Q: What does LDA give for BaZrO3 (space group R-3c)?
A: The cell volume (hexagonal axes) is 426.6 Å³, the number of atoms in the cell is 30 and the volume per atom is 14.22 Å³.

Q: What does r2SCAN+rVV10 give for Rb2Zr3Te6 (space group C2/m)?
A: The cell volume (Z = 2) is 760.5 Å³ and the volume per atom is 34.57 Å³.

Task: estimate the LDA result for pyrite-type PtP2 (space group Pa-3).
Answer: cell volume 182.1 Å³, number of atoms in the cell 12 and volume per atom 15.18 Å³

Task: estimate the r²SCAN result for Th2V2Fe15 (space group R-3m).
Answer: cell volume (hexagonal axes) 814.0 Å³, number of formula units Z 3 and volume per atom 14.28 Å³

Q: What does PET-MAD-S 1.6 (machine-learned potential) give for Nb6AlAs (space group Pm-3)?
A: The cell volume is 138.0 Å³ and the number of atoms in the cell is 8.

Q: What does PET-OMATPES (a learned potential that was trained on r2SCAN), at its own relaxed structure and not DFT's give for FeBr2 (space group P-3m1)?
A: The cell volume is 78.96 Å³, the number of formula units Z is 1 and the volume per atom is 26.32 Å³.

Q: What does r2SCAN+rVV10 give for Cu2Mg2O5 (space group P-1)?
A: The cell volume is 175.9 Å³ and the number of atoms in the cell is 18.

Q: What does r²SCAN give for Na3BiMg2O6 (space group C2/m)?
A: The cell volume is 276.0 Å³, the number of formula units Z is 2 and the volume per atom is 11.50 Å³.

Q: What does r²SCAN give for Y9Co8Ga2Al5 (space group Pm)?
A: The cell volume is 454.6 Å³ and the number of formula units Z is 1.

Task: estimate the PET-OMAD-S (machine-learned potential) result for In2SbP (space group P-4m2).
Answer: cell volume 118.9 Å³ and number of formula units Z 1

Q: What does r2SCAN+rVV10 give for Cs3GaCl6 (space group C222_1)?
A: The cell volume (Z = 4) is 1292 Å³.

Task: estimate the r²SCAN result for MgZr3N4 (space group I4/mmm).
Answer: cell volume 186.8 Å³ and number of formula units Z 2

Q: What does HSE06 give for Y2IrAgC (space group P4/mmm)?
A: The cell volume (5 atoms) is 96.63 Å³.

Q: What does r²SCAN give for CuZr2S4 (space group Fd-3m)?
A: The cell volume is 1126 Å³ and the number of formula units Z is 8.

Q: What does r²SCAN give for LaAg5Se4 (space group Immm)?
A: The cell volume is 488.4 Å³ and the number of formula units Z is 2.

Q: What does r2SCAN+rVV10 give for PH2F3 (space group Cmc2_1)?
A: The cell volume (Z = 4) is 259.9 Å³.